Calculated properties

We ran HSE06 on Be4IBrF6 (space group C2) and found that its theoretical E_g (direct) is 5.89 eV.
When MgH2P2O5 (space group P-4) is calculated with PBE, the theoretical E_g (direct) is 6.19 eV.
When chromium selenide bromide (space group No. 109) is calculated with HSE06, the theoretical E_g (direct) is 2.16 eV.
We ran HSE06 on LiAuAs2I8 (space group P1) and found that its theoretical E_g (direct) is 2.85 eV.
When the calcium chromium oxide Ca2Cr2O5 (space group No. 46) is calculated with r²SCAN+U+rVV10, the theoretical E_g (direct) is 1.14 eV.
When the sodium barium antimonide NaBaSb (space group No. 194) is calculated with HSE06, the theoretical E_g (direct) is 1.18 eV.
We ran HSE06 on the cesium potassium calcium silicide CsKCaSi4 (space group No. 11) and found that its theoretical E_g (direct) is 2.20 eV.
We ran HSE06 on AuBaFTe (space group No. 129) and found that its theoretical E_g (direct) is 1.46 eV.
When alpha-silver gallium oxide is calculated with HSE06, the theoretical E_g (direct) is 3.45 eV, the density is 7.23 g/cm3 and the formation energy ΔE_cp relative to the most competing phases is -36 meV atom⁻¹. In the lab, AgGaO2 (β, cristobalite structure, Pna21) shows a band gap of 2.18 eV.
When Cd2B2O5 (space group P-1) is calculated with HSE06, the theoretical E_g (direct) is 4.38 eV.
When Cl2NbSe2 (space group No. 12) is calculated with r²SCAN+D4, the theoretical E_g (direct) is 1.00 eV.
We ran r2SCAN on defect chalcopyrite zinc thiogallate (space group No. 82) and found that its theoretical E_g (direct) is 2.93 eV.